Li2SrSbH (Cmcm) | r2SCAN | ΔE$_{hull}$ 70 meV/atom | E$_{coh}$ 2.77 eV atom⁻¹ | density 3.72 g/cm3 | formation energy E$_{f}$ calculated with spin–orbit coupling (SOC) -0.801 eV atom⁻¹
cubic La$_{3}$Mn$_{4}$Si$_{4}$ (I-43m) | r2SCAN | electronic DOS at the Fermi energy 0.47 per eV per atom
tetragonal praseodymium bismuthide (P4/mmm) | r2SCAN+rVV10 | interband part of Im ε(ω) at a photon energy of 3 eV 18 | interband part of Im ε(ω) at a photon energy of 5 eV 7.1
Hf(0001) on Ca-terminated CaSnO$_{3}$(010) | r2SCAN+rVV10 (remark: this method failed its lab check) | work of separation 1.75 J/m² | metal–substrate work of adhesion W$_{a}$ (not exceeding 2σ_metal) 1.75 J/m² | Young–Dupré contact angle 101 °
rhombohedral In$_{4}$Mg$_{2}$SrZn (R-3m) | r2SCAN | n(Zn 3d) per atom summed over filled states 10 | zinc 3d band centre (filled states only, Fermi level at zero) -7.58 eV | n(In 5s) per atom summed over filled states 1.5 | indium 5s band centre (filled states only, Fermi level at zero) -5.17 eV | n(In 5p) per atom summed over filled states 2.7 | indium 5p band centre (filled states only, Fermi level at zero) -2.58 eV
hexagonal Fe$_{3}$Ga$_{2}$Y (P6/mmm) | r2SCAN with spin–orbit coupling | total spin magnetisation (μ₀M_spin) 0.72 T
(11-20)-oriented rhombohedral cadmium cyanamide surface (R-3m), 15.9 Å film | r2SCAN+D3(BJ) | calculated minimum vertical band gap 2.565 eV
orthorhombic B$_{3}$CrFe (Cmcm) | r2SCAN | intensity reflection coefficient at 450 nm 48 % | intensity reflection coefficient at 550 nm 54 % | intensity reflection coefficient at 633 nm 52 % | intensity reflection coefficient at 650 nm 52 %
Gd5Ru2O12 (C2/m) | r2SCAN | mean on-site interatomic force constant (IFC) for Gd 213 N/m | mean on-site interatomic force constant (IFC) for Ru 539 N/m | mean on-site interatomic force constant (IFC) for O 183 N/m
triclinic Cl$_{6}$IMoSe$_{6}$ (P-1) | r2SCAN+U+rVV10 | average Bader volume of Mo 11.4 Å³ | average Bader volume of Se 26.6 Å³ | average Bader volume of I 41.1 Å³ | average Bader volume of Cl 28.4 Å³
monoclinic As$_{2}$Ba$_{3}$In$_{2}$P$_{2}$ (Cm), +1.5% biaxial strain in the (001) plane | HSE06 | cell volume per atom 33 Å³/atom
orthorhombic NiPu$_{2}$S$_{5}$Zr (Cmc2$_{1}$) | r2SCAN | bandgap calculated with spin–orbit coupling (SOC) 0.00 eV
CaHg2O2 (P63/mmc) | r2SCAN | ΔE$_{f}$ -1.5 eV atom⁻¹
tetragonal B$_{2}$MnW$_{2}$ (P4/mbm), j: 0.91, double counting: fixed, bands: r2scan, kelvin: 600 | r2SCAN+DMFT at 600 K with J = 0.91 eV and a fixed double counting | relative DMFT spectral weight of the magnetic ions at the poorer gap edge (taken as 0 for no gap or a gap set by a wide band) 0.00 %
orthorhombic BeGeO$_{4}$Rb$_{2}$ (Fddd) | r2SCAN | density of states effective mass for electrons 0.45 m_0 | effective density of states at the conduction band edge at room temperature 7.5e+18 cm^-3 | ΔE to next CB 1.25 eV | valence-band hole effective mass 5.7 m_0 | m*$_{DOS}$,h 8.4 m_0 | N$_{V}$ (300 K) 6.1e+20 cm^-3
monoclinic In$_{2}$SeTe (Cm), +1% uniaxial strain along [010] | rVV10 (remark: doubtful: it relaxed to a cell whose proportions differ from the given one's by over 8%) | lowest optical phonon frequency at Γ (imaginary shown as negative) 47.57 1/cm
tetragonal tin(IV) fluoride (I4/mmm) | r2SCAN+rVV10 and r2SCAN | wavenumber of the most intense infrared band 550 1/cm | integrated IR intensity (strongest peak) 609 km/mol | sum of IR intensities 1260 km/mol | max. polar LO freq. 726 1/cm
monoclinic GaIrO$_{6}$Sr$_{2}$ (C2/m) | r2SCAN | size of the spin moment per iridium atom with spin-orbit interaction included 0.65 Bohr magnetons
orthorhombic As$_{3}$Ba$_{3}$Sn (Pnma) | r2SCAN+rVV10 | electronic DOS at the Fermi energy 0.068 per eV per atom
tetragonal In$_{12}$La$_{3}$Pd (P4/mmm) | r2SCAN | electric field gradient V$_{zz}$ at Pd -0.95 ×10²¹ V/m² | asymmetry parameter of the electric field gradient at Pd 0.00 | absolute value of the nuclear quadrupole coupling constant of palladium 15.2 MHz | highest zero-field quadrupole resonance frequency of the Pd nuclei 4.56 MHz
CuMn4GaSe8 (F-43m) | r2SCAN | ΔE$_{f}$ -0.7 eV atom⁻¹
orthorhombic F$_{3}$InSn (Cmcm) | r2SCAN+rVV10 | calculated lowest direct bandgap including spin-orbit interaction 1.98 eV
tetragonal AlSiW (I4mm) | r2SCAN | unscreened Drude plasma energy 3.84 eV | minimum Drude plasma frequency over polarization directions 3.04 eV | energy of the lowest plasmon mode 20.87 eV | interband threshold energy E$_{ib}$ 0.56 eV | solar absorptance of an opaque sample 55 % | T$_{lum}$ (film thickness 10 nm) 44 %
monoclinic Al$_{2}$O$_{5}$Sn$_{2}$ (P2$_{1}$) | r2SCAN+rVV10 | density 5.35 g/cm3